DFT results

Compound	Symmetry	Theory	Result
ordered CdTe0.75S0.25	P-43m, No. 215	RPBE	unit cell volume (8 atoms) 280.3 Å³
NbTi5C3N3	P4mm, No. 99	GFN1-xTB (tight binding)	unit cell volume 108.1 Å³; number of formula units Z 1
Pr2O3	P-3m1, No. 164	MACE-MPA-0 (machine-learned potential)	unit cell volume 80.26 Å³; number of formula units Z 1
CoGa5	I4/mcm, No. 140	r²SCAN	unit cell volume (Z = 4) 373.7 Å³
Mg2GeZnO4	R3m, No. 160	GGA-PBE	unit cell volume (hexagonal axes, 24 atoms) 257.3 Å³; volume per atom 10.72 Å³
HfRh	P4/mmm, No. 123	PET-OMat-S (machine-learned potential)	unit cell volume (Z = 1) 34.74 Å³
Pb5S2I6	C2/m	rev-vdW-DF2	unit cell volume 935.7 Å³; number of atoms in the cell 26
Hf3Rh2Pt	P4/mmm	PET-MAD-S 1.6 (machine-learned potential)	unit cell volume (6 atoms) 105.9 Å³